Formula & Space group & Case & Method & Remark & Substitution energy [eV] \\
\hline
γ-GaSe & R3m & Zr substituting for Ga (site 1 of 2), 1 in 14 & r²SCAN+rVV10 & - & 0.81 \\
alpha-iron disilicide & - & molybdenum incorporated on the silicon sublattice, 1 out of 16 & SCAN & doubtful: it includes the strain energy of another functional's geometry & 1.98 \\